Simulation summary

Crystal, Space group, Method, Result
LaSe2Br2, P-1, r²SCAN+rVV10, E_hull 91 meV per atom; cohesive energy Ec 4.06 eV atom⁻¹; mass density 4.69 g/cm3
Li₂ScBr₅, Cm, r²SCAN+rVV10, E_hull 115 meV per atom; cohesive energy Ec 3.59 eV atom⁻¹; mass density 2.89 g/cm3
CsAg₂(SeO₃)₂, P1̄, r2SCAN, E_hull 87 meV per atom; cohesive energy Ec 3.40 eV atom⁻¹; mass density 4.76 g/cm3
Na3Ba2NpO6, C2/m, r²SCAN+U, E_hull 46 meV per atom; mass density 5.49 g/cm3
C₉H₁₂N₂O₄, Cc, r²SCAN+rVV10, E_hull 191 meV per atom; cohesive energy Ec 4.76 eV atom⁻¹; mass density 1.43 g/cm3
RbInCrCl6, C2, r²SCAN+U+rVV10, E_hull 21 meV per atom; mass density 2.91 g/cm3
Na₄Y₃ScS₈, R3̄m, r2SCAN, E_hull 9 meV per atom; cohesive energy Ec 4.88 eV atom⁻¹; mass density 3.11 g/cm3
NaLu(SeO4)2, C2/m, r2SCAN, E_hull 9 meV per atom; cohesive energy Ec 4.40 eV atom⁻¹; mass density 4.49 g/cm3